Simulation summary

According to r²SCAN+rVV10, rhombohedral CaBi₂Se₄ (space group R-3m) has an energy separation between the two highest valence bands of 0.69 eV.
According to DFT (PBEsol), a (11-20) slab of hexagonal BeHfSi (space group P6₃/mmc) (7.4 Å thin film) has a specific surface energy of 2.5 J/m2.
According to SevenNet-0 (machine-learned potential), tetragonal ZrRh₆Al (space group P4/mmm) (-2% biaxial strain parallel to (001)) has a strain energy Es of 4.905 meV atom⁻¹ and an average in-plane stress (tensile positive) of -2.799 GPa.
At the DFT (r2SCAN) level, tetragonal Zr₂Co₂In (space group P4/mbm) shows an absolute value of the nuclear quadrupole coupling constant of cobalt of 43.6 MHz, a highest-frequency Co NQR line of 9.33 MHz, an indium electric field gradient (Vzz) of 11.2 ×10²¹ V/m², an asymmetry parameter of the electric field gradient at In of 0.00, an absolute value of the nuclear quadrupole coupling constant of indium of 210 MHz and a highest-frequency In NQR line of 34.9 MHz.
According to r²SCAN+SOC, monoclinic Ba₂LaAg₅S₆ (space group C2/m) has a ratio of electrical conductivity to relaxation time along the highest-conductivity axis at 900 K without doping of 0.00029 ×10¹⁸ per Ω m s, a second-largest principal value of intrinsic σ/τ at 900 K of 0.00016 ×10¹⁸ per Ω m s and a relaxation-time-normalized conductivity at 900 K (undoped, third-highest principal value) of 2.9e-05 ×10¹⁸ per Ω m s.
At the DFT (r2SCAN) level, elpasolite Rb₂NaHoF₆ (remark: has imaginary modes; without LO-TO splitting) shows a highest phonon wavenumber at q = 0 (without LO–TO splitting) of 512 cm^-1.
According to r²SCAN+rVV10, tetragonal ordered CdTe₀.₅Se₀.₂₅S₀.₂₅ (space group I-42m) has a Cd c-axis RMS displacement at 298 K of 0.150 Å, an rms displacement of Cd perpendicular to c at 298 K of 0.151 Å, a Te c-axis RMS displacement at 298 K of 0.127 Å, an rms displacement of Te perpendicular to c at 298 K of 0.134 Å, a Se c-axis RMS displacement at 298 K of 0.138 Å and an rms displacement of Se perpendicular to c at 298 K of 0.126 Å.
According to DFT (PBEsol), triclinic AuCuSn₃ (space group P-1) has an a of 3.982 Å, a unit-cell parameter b of 7.163 Å and a unit-cell edge length c of 7.693 Å.